Calculated properties

When CrAgTe4 [P2/m, No. 10] is calculated with r²SCAN (remark: not the ground state), the conventional cell volume is 171.6 Å³ and the number of formula units Z is 1.
We ran r²SCAN on BiIn3O6 [Ia-3, No. 206] and found that its conventional cell volume (80 atoms) is 1125 Å³.
We ran PET-OMat-S (machine-learned potential) on Hf4VMo3Ga4 [I-42m, No. 121] and found that its conventional cell volume is 418.3 Å³ and its number of formula units Z is 2.
We ran SevenNet-0 (machine-learned potential) on ZnIn2S2Se2 [C2, No. 5] and found that its conventional cell volume is 377.9 Å³ and its number of formula units Z is 2.